Simulation summary

r2SCAN+rVV10 gives Bi5Ga3Cl12 (R-3c, rhombohedral) a field gradient Vzz (Ga) of 2.17 ×10²¹ V/m², a field gradient's asymmetry (Ga) of 0.71, a quadrupole coupling size (Ga) of 8.99 MHz and a highest NQR line (Ga) of 4.86 MHz.
DFT-r2SCAN predicts that Fe10GaAl5 (I422) has a field gradient Vzz (Ga) of -3.91 ×10²¹ V/m², a field gradient's asymmetry (Ga) of 0.00, a quadrupole coupling size (Ga) of 16.2 MHz and a highest NQR line (Ga) of 8.08 MHz.